DFT results

Calculations on rutile HfO2 (space group P42/mnm) (temperature: 300, grain: 20) with Boltzmann equation in PET-MAD, on a structure that the potential relaxed and DFT didn't yield a κ_l,avg (grain size 20 nm, 300 K, MLIP-BTE) of 9.02 W/mK.